| Formula | Symmetry | Method | K0 [GPa] | lab value |
|---|---|---|---|---|
| Rb₆H₄IBr | C2/m, monoclinic | PET-OMat-S (machine-learned potential) | 10 | - |
| Pt2Si | P-62m | DFT-r2SCAN | 218 | - |
| Y₄CSe₃ | I4/mmm, tetragonal | DFT-r2SCAN | 86 | - |
| Mo₂WNb | P4/mmm, tetragonal | DFT-r2SCAN | 261 | - |
| AgCa₈N₄ | I4/m, tetragonal | DFT-r2SCAN | 50 | - |
| HfVGa | Imma | DFT-r2SCAN | 123 | - |
| GaInNiZr₆ | P6̄, hexagonal | DFT-PBEsol | 113 | - |
| Sb4SeTe5 | C2/m | SevenNet-0+D3(BJ) (machine-learned potential) | 43 | - |
| Ba4PdSi3 | Pmm2 | DFT-r2SCAN | 30 | - |
| PdAuZn6 | P4/mmm | DFT-r2SCAN | 125 | - |
| ordered W₀.₇₅Mo₀.₂₅ | Cm, monoclinic | DFT-r2SCAN | 309 | - |
| Ba | Im-3m | BEEF-vdW | 9 | bulk modulus 10.3 GPa (bcc, 298 K, annealed) |
| ZnGeS₃O₁₂ | R3c, rhombohedral | DFT-r2SCAN | 74 | - |
| Pd₆MgSi₄ | P6̄m2, hexagonal | DFT-r2SCAN | 165 | - |
| WO₂ | Fm3̄m, cubic | DFT-PBEsol | 328 | - |
| ordered In₀.₄Ga₀.₆Sb₀.₂As₀.₈ | R3m, rhombohedral | PET-MAD-S 1.6 (machine-learned potential) | 55 | - |
| LuCr2Mo5O12 | R3 | r2SCAN+U | 197 | - |
| ZnAg₂Sc | Fm3̄m, cubic | DFT-PBEsol | 102 | - |
| Ru₅HfSc₄ | P4/mmm, tetragonal | DFT-r2SCAN | 162 | - |
| Al₄Ag₃ | R3̄m, rhombohedral | MACE-MPA-0 (machine-learned potential) | 84 | - |
| Sn₂ZrO₆ | P3̄1m, trigonal | DFT-r2SCAN | 202 | - |
| Fe5Co4Ge | Cmmm | DFT-r2SCAN | 195 | - |
| NiMoHfB₂ | Imm2, orthorhombic | DFT-r2SCAN | 253 | - |
| Os | P63/mmc | PET-OMAD, Reuss's bound at 300 K, on a structure that the potential relaxed and DFT didn't | 365 | bulk modulus 373 GPa (polycrystal, 298 K) |
| PdMgSc | Cmcm, orthorhombic | DFT-r2SCAN | 88 | - |
| AgYbGe | P6̄2m, hexagonal | revPBE | 60 | - |
| SnMgSc₂N | P4/mmm, tetragonal | DFT-r2SCAN | 105 | - |
| NiBaS₂ | Cmcm, orthorhombic | DFT-r2SCAN | 49 | - |
| Os₃ReTa₃Lu | R3̄m, rhombohedral | DFT-r2SCAN | 268 | - |
| Cu₂₄Ge₇Sb | Imm2, orthorhombic | DFT-r2SCAN | 139 | - |
| PbO | I4/m | r2SCAN+rVV10 | 21 | PbO (phase not stated): bulk modulus 23.1 GPa |
| Ga₃Y₄Si | Pmm2, orthorhombic | DFT-r2SCAN | 77 | - |